Computed values

compound  symmetry  case  functional  result
Cs₂Cd₂F₄BrCl  I4mm  at the lattice parameters of Rb₂Cd₂F₄BrCl  PBEsol  minimum optical phonon frequency ω_min at the Γ point (imaginary modes negative) 42.93 cm-1; mean high-frequency relative permittivity 2.830; zero-frequency electronic refractive index (directional average) 1.682; birefringence Δn (ne − no) 0.034
4H-silicon carbide  -  (C_Si + As_Si) complex  r2SCAN  complex binding energy for As_Si⁺¹ + C_Si⁰ -> (As_Si-C_Si)⁺¹ (positive if bound) 0.12 eV
Ag₂P₂O₅F₂  C2/c  electrons as charge carriers  r2SCAN + SOC  peak relaxation-time-normalized power factor at 300 K 3.0 ×10¹⁰ W/(m K² s); peak relaxation-time-normalized power factor at 600 K 8.2 ×10¹⁰ W/(m K² s); peak relaxation-time-normalized power factor at 900 K 15 ×10¹⁰ W/(m K² s)
Y6PdAl  I4/mmm  -  r2SCAN  formation energy -0.27 eV atom⁻¹